Simulation summary

CuInSe2(101) (I-42d)/AgInS2(101) (I-42d) heterojunction by r²SCAN+rVV10 with dielectric-dependent hybrid r²SCAN band edges (remark: not checked against measurements) → valence band offset ΔEv (positive if lower in AgInS2) 0.78 eV, conduction band offset ΔEc (positive if lower in AgInS2) -0.20 eV
CuAlTe2(110) (I-42d)/CdS(110) (F-43m) heterojunction by r²SCAN+rVV10 → valence band offset ΔEv (positive if lower in CdS) 1.64 eV
BaO(100) (Fm-3m)/AlSb(100) (F-43m) heterojunction by r²SCAN+rVV10 with HSE06 band edges → valence band offset ΔEv (positive if lower in AlSb) -2.51 eV, conduction band offset ΔEc (positive if lower in AlSb) -0.838 eV
Pr2O3(0001) (P-3m1)/MgSb2O6(001) (P42/mnm) heterojunction by r²SCAN+rVV10 with HSE06 band edges (remark: 4f levels left out) → valence band offset ΔEv (positive if lower in MgSb2O6) 0.530 eV, conduction band offset ΔEc (positive if lower in MgSb2O6) 2.45 eV